DFT results

- VTa2B4C in R-3m: r2SCAN net magnetic moment 0.00 μB per formula unit
- Ga9Co2Sc3 in Immm: r2SCAN net magnetic moment 0.00 μB per formula unit